formula & symmetry & method & result \\
\hline
SrCaNCl & R3m & vdW-DF-cx & cell volume (hexagonal axes) 247.4 Å³; number of atoms in the cell 12; volume per atom 20.62 Å³ \\
CuNb$_{8}$Si$_{2}$S$_{16}$F$_{6}$ & P3m1 & vdW-DF3-opt2 & cell volume 618.8 Å³; number of formula units Z 1 \\
KAgMgS$_{2}$ & P2/c & r²SCAN+rVV10 & cell volume (Z = 2) 244.9 Å³; volume per atom 24.49 Å³ \\
Li$_{2}$ThAs$_{2}$ & P-3m1 & r²SCAN+SOC & cell volume (5 atoms) 111.8 Å³; volume per atom 22.36 Å³ \\
Sr$_{2}$YS$_{3}$ & P-3m1 & DFT (LDA) & cell volume (Z = 1) 139.7 Å³ \\
Cu$_{2}$GeSe$_{3}$ & Cc & DFT (PBEsol) & cell volume (Z = 4) 507.3 Å³ \\
Sr$_{4}$PbSe$_{5}$ & I4/m & hybrid DFT (HSE06) & cell volume 611.4 Å³; number of atoms in the cell 20 \\
La$_{5}$Pt$_{2}$Ag & I4/mcm & DFT (r2SCAN) & cell volume 937.3 Å³; number of formula units Z 4 \\
Pt2B & Pnnm & optB88-vdW & cell volume (Z = 2) 80.63 Å³; volume per atom 13.44 Å³ \\
Sr$_{2}$MgGa$_{2}$As$_{4}$ & C2/m & DFT (PBEsol) & cell volume (Z = 2) 422.0 Å³; volume per atom 23.44 Å³ \\
CaY$_{2}$SnTe$_{2}$ & P-3m1 & DFT (r2SCAN) & cell volume (6 atoms) 186.1 Å³ \\
Cd$_{3}$HgSeS$_{2}$Te & Cm & PET-MAD-S 1.6 (machine-learned potential) & cell volume 457.7 Å³; number of formula units Z 2 \\
BiTaO2Se2 & Cmmm & MACE-MPA-0 (machine-learned potential) & cell volume 241.7 Å³; number of atoms in the cell 12; volume per atom 20.14 Å³ \\
MnP-type NiSi & Pnma & DFT (PBEsol) & cell volume (Z = 4) 94.40 Å³; volume per atom 11.80 Å³ \\
Sn & P6$_{3}$/mmc & DFT (r2SCAN) & cell volume (4 atoms) 108.6 Å³; volume per atom 27.14 Å³ \\
Mo$_{3}$Cu$_{2}$Al & P4/mmm & r²SCAN-L & cell volume (Z = 1) 85.51 Å³ \\
ferruccite (NaBF4) & Cmcm & LAK & cell volume (24 atoms) 265.7 Å³ \\
V$_{2}$CrRuP$_{4}$ & Cmce & DFT (r2SCAN) & cell volume (Z = 4) 442.6 Å³; volume per atom 13.83 Å³ \\
Ba$_{4}$Cu$_{3}$Ge$_{20}$ & Pm-3n & SCAN & cell volume (54 atoms) 1205 Å³; volume per atom 22.32 Å³ \\
Al$_{2}$TeO$_{6}$ & P-31m & DFT (r2SCAN) & cell volume (Z = 1) 83.03 Å³ \\
RbCr$_{2}$F$_{6}$ & C2/c & r²SCAN+U & cell volume 559.4 Å³; number of formula units Z 4; volume per atom 15.54 Å³ \\
CaAuSn & F-43m & DFT (r2SCAN) & cell volume (Z = 4) 312.4 Å³ \\
ordered Mg$_{0.4}$Cd$_{0.4}$Hg$_{0.2}$Te & Cm & PET-MAD-S 1.6 (machine-learned potential) & cell volume 692.3 Å³; number of atoms in the cell 20 \\
ordered InGa$_{0.5}$Al$_{0.5}$O$_{3}$ & P-6m2 & PET-OMAD-S (machine-learned potential) & cell volume 112.6 Å³; number of atoms in the cell 10 \\
NiAg & R-3m & DFT (r2SCAN) & cell volume (hexagonal axes) 168.4 Å³; number of formula units Z 6 \\
Zr$_{2}$RuSi$_{2}$ & Immm & DFT (r2SCAN) & cell volume 167.2 Å³; number of formula units Z 2; volume per atom 16.72 Å³ \\
WMo$_{15}$ & Pm-3m & DFT (PBEsol) & cell volume 245.4 Å³; number of formula units Z 1; volume per atom 15.33 Å³ \\
In & Im-3m & SCAN & cell volume 53.08 Å³; number of atoms in the cell 2 \\
HfZr3O8 & P-1 & DFT (r2SCAN) & cell volume 281.8 Å³; number of formula units Z 2; volume per atom 11.74 Å³ \\
HgAsO$_{3}$ & P-31m & r²SCAN+rVV10 & cell volume 155.5 Å³; number of formula units Z 2 \\
K$_{2}$AgAuC$_{4}$ & Pmmm & DFT (r2SCAN) & cell volume (8 atoms) 197.0 Å³ \\
D03 Fe3Ga & Fm-3m & hybrid DFT (HSE06) & cell volume (Z = 4) 205.8 Å³ \\